Calculated properties

Calculations on TaRu3 (space group P-6m2, #187) with r2SCAN meta-GGA yield a vib. free energy (50 K) of 30 meV atom⁻¹, a vib. free energy (100 K) of 27 meV atom⁻¹, a vib. free energy (200 K) of 8 meV atom⁻¹, a vib. free energy (298 K) of -21 meV atom⁻¹, a vib. free energy (600 K) of -155 meV atom⁻¹ and a vib. free energy (1000 K) of -392 meV atom⁻¹.